Simulation summary

formula	symmetry	system	functional	result
AlLaSn	P4/nmm, tetragonal	-	PBEsol	bulk modulus 61 GPa
CaI2	P-3m1, trigonal	evaluated at temperature T = 300 K	r2SCAN+rVV10	frequency below which heat is carried in 100 nm grains (50%) 42 cm-1; frequency below which heat is carried in 100 nm grains (90%) 90 cm-1
Mn2Ni9Sn	P-3m1, trigonal	-	optB88-vdW	density of states within about 0.4 eV of the Fermi level 1.053 states/eV per atom; spin polarisation near the Fermi level 2.89 %; largest spin moment on one atom 3.225 μB
MnS3Ti	R-3, rhombohedral	-	HSE06	theoretical least direct gap 1.54 eV